First-principles data

[r2SCAN+rVV10] EuIBr (Pnma): ΔHf = -2.12 eV atom⁻¹
[HSE06] Hg2Mg4SeTe5 (P3m1): calculated smallest valence-to-conduction band gap at the same k-point = 0.977 eV